Computed values

crystal & space group & functional & result \\
\hline
Pt2AlGe & Pmc21 & PBEsol & average volume per atom 15.8 A^3/atom \\
Sc3VC4 & Immm & r²SCAN & ρλ along the worst axis 46.9 ×10⁻¹⁶ Ω m² \\